Simulation summary

Calculations on trigonal In8N3As4P (space group P3m1) with DFT-r2SCAN yield a unit cell volume (16 atoms) of 367.2 Å³.

With DFT-r2SCAN, we obtain for Mn20Si12C (space group P2/m) a unit cell volume of 402.6 Å³ and a number of atoms in the cell of 33.

With GFN1-xTB (tight binding), we obtain for GaN (gallium mononitride) a unit cell volume of 51.83 Å³, a number of formula units Z of 2 and a volume per atom of 12.96 Å³.

Calculations on rhombohedral Bi2AsS (space group R-3m) with DFT-r2SCAN yield a unit cell volume (hexagonal axes, 12 atoms) of 314.5 Å³ and a volume per atom of 26.21 Å³.

Calculations on trigonal NiCuTl2Cl6 (space group P-3m1) with PET-OMat-S (machine-learned potential) yield a unit cell volume (Z = 1) of 248.2 Å³.

Calculations on rhombohedral InScO3 (space group R3c) with DFT-HSE06 yield a unit cell volume (hexagonal axes, Z = 6) of 367.2 Å³.

With r2SCAN+U, we obtain for melilite CoSr2Ge2O7 a unit cell volume (24 atoms) of 356.6 Å³.

With MACE-MPA-0 (machine-learned potential), we obtain for monoclinic Si7C (space group Pm) a unit cell volume (8 atoms) of 141.5 Å³.

With DFT-PBEsol, we obtain for orthorhombic AlGaInSc (space group Pmmm) a unit cell volume of 73.86 Å³, a number of atoms in the cell of 4 and a volume per atom of 18.46 Å³.

Calculations on ScLuF6 (space group P2/m) with PET-MAD-S 1.6 (machine-learned potential) yield a unit cell volume (8 atoms) of 102.7 Å³ and a volume per atom of 12.84 Å³.

With DFT-r2SCAN, we obtain for GaAlP2 (space group P3m1) a unit cell volume of 81.56 Å³, a number of formula units Z of 1 and a volume per atom of 20.39 Å³.

With DFT-PBE, we obtain for InSe (space group I4/mcm) a unit cell volume of 469.0 Å³, a number of formula units Z of 8 and a volume per atom of 29.31 Å³.

With PET-MAD-S 1.6 (machine-learned potential), we obtain for monoclinic Al5GaSb6 (space group Cm) a unit cell volume (24 atoms) of 706.9 Å³.

With DFT-PBE, we obtain for tetragonal Ni4GeAs8 (space group I4_1/a) a unit cell volume (52 atoms) of 907.9 Å³.

Calculations on monoclinic CuGe2P3 (space group Cc) with optPBE-vdW yield a unit cell volume of 481.3 Å³ and a number of atoms in the cell of 24.

Calculations on tetragonal PdCaH (space group P4/mmm) with DFT-r2SCAN yield a unit cell volume (3 atoms) of 45.63 Å³.